Simulation summary

According to LDA, AuO2 (space group Fmmm) has a cell volume of 168.4 Å³ and a number of atoms in the cell of 12.

According to r2SCANh, Zn12Ge5O20(CO4) (space group P1) has a unit cell volume (Z = 1) of 533.8 Å³ and a volume per atom of 12.71 Å³.

According to GFN1-xTB (tight binding), tetragonal Al3As2P (space group #119) has a unit cell volume of 258.3 Å³, a number of formula units Z of 2 and a volume per atom of 21.53 Å³.

According to LDA, tetragonal RbI2 (rubidium iodide) (space group #139) has a unit cell volume of 525.0 Å³ and a number of formula units Z of 4.

At the PBEsol level, tetragonal O3SZn4 (space group #121) shows a unit-cell volume (Z = 2) of 213.1 Å³ and a volume per atom of 13.32 Å³.

According to rev-vdW-DF2, rhombohedral AsBiSSe2 (space group #160) has a unit cell volume (hexagonal axes) of 374.7 Å³ and a number of atoms in the cell of 15.

According to RPBE+D4, zinc-blende AlAs has a unit cell volume (Z = 4) of 178.8 Å³.

At the r²SCAN level, PdSc7W12O48 (space group P1) shows a conventional cell volume (Z = 1) of 1236 Å³.

At the rev-vdW-DF2 level, hexagonal SnGe (tin germanide) (space group #186) shows a volume of the conventional unit cell (4 atoms) of 121.4 Å³.

According to r²SCAN, monoclinic Ba4Ge3O14PbZn2 (space group #4) has a volume of the conventional unit cell (Z = 2) of 807.4 Å³.

According to LDA+U, lithium niobate-type MgO3Ti has a unit-cell volume (hexagonal axes) of 301.5 Å³, a number of atoms in the cell of 30 and a volume per atom of 10.05 Å³.

According to PBEsol, cubic PtS2 (platinum sulfide) (space group #227) has a conventional cell volume of 987.5 Å³ and a number of atoms in the cell of 48.

At the GFN1-xTB (tight binding) level, B5N3As2 (space group Imm2) shows a unit-cell volume of 171.8 Å³ and a number of formula units Z of 2.

At the rSCAN level, WSn2 (space group I4/mcm) shows a volume of the unit cell (Z = 4) of 247.6 Å³.

According to SevenNet-l3i5 (machine-learned potential), Zn3Cu2O5 (space group Immm) has a unit cell volume of 206.7 Å³, a number of formula units Z of 2 and a volume per atom of 10.34 Å³.

At the PBEsol level, SrCd (space group R-3m) shows a volume of the conventional unit cell (hexagonal axes, Z = 3) of 223.0 Å³.

According to optB86b-vdW, rhombohedral NaNbF6 (sodium niobium fluoride) (space group #148) has a cell volume (hexagonal axes, 48 atoms) of 696.5 Å³ and a volume per atom of 14.51 Å³.

At the r2SCAN+U level, orthorhombic BaFe4O7 (barium iron oxide) (space group #59) shows a cell volume of 320.2 Å³ and a number of atoms in the cell of 24.

According to r²SCAN, tetragonal intermetallic TiAu4Zn3 (space group #123) has a conventional cell volume (Z = 1) of 128.0 Å³.

At the HSE06 level, orthorhombic AlAs2In3Sb2 (space group #35) shows a conventional cell volume of 482.0 Å³ and a number of atoms in the cell of 16.

According to PBEsol, orthorhombic intermetallic NbPd2 (space group #71) has a unit cell volume (Z = 2) of 91.55 Å³ and a volume per atom of 15.26 Å³.

At the r²SCAN level, orthorhombic NiCrO4 (nickel chromium oxide) (space group #63) shows a cell volume V of 271.9 Å³ and a number of atoms in the cell of 24.

According to r2SCAN+U, orthorhombic CuGe2O7Pt (space group #65) has a unit-cell volume (Z = 4) of 445.7 Å³.

At the r²SCAN level, tetragonal intermetallic NbPd6Zn (space group #123) shows a volume of the conventional unit cell of 119.3 Å³, a number of formula units Z of 1 and a volume per atom of 14.91 Å³.

At the r²SCAN level, CsLiWO4 (space group I-4) shows a cell volume V (14 atoms) of 289.4 Å³ and a volume per atom of 20.67 Å³.

According to MS1, rhombohedral HfAlS2 (hafnium aluminum sulfide) (space group #166) has a conventional cell volume (hexagonal axes, 12 atoms) of 246.4 Å³ and a volume per atom of 20.53 Å³.

At the PBEsol level, tetragonal intermetallic TaCu2Al (space group #123) shows a conventional cell volume (Z = 1) of 54.43 Å³.

According to PBEsol, hexagonal RbAlSi (rubidium aluminum silicide) (space group #187) has a unit-cell volume of 89.13 Å³ and a number of atoms in the cell of 3.

At the r2SCAN+U level, orthorhombic FeO4P (space group #20) shows a cell volume of 371.3 Å³ and a number of atoms in the cell of 24.

According to B3LYP, CsVI3 (space group P63/mmc) (remark: not the ground state) has a unit cell volume of 452.3 Å³ and a number of formula units Z of 2.

At the r²SCAN level, orthorhombic F5O2RbTi2 (space group #25) shows a unit-cell volume of 151.9 Å³ and a number of formula units Z of 1.

At the GAM level, tetragonal intermetallic Fe2Co3Pt (space group #99) shows a conventional cell volume of 74.73 Å³, a number of formula units Z of 1 and a volume per atom of 12.46 Å³.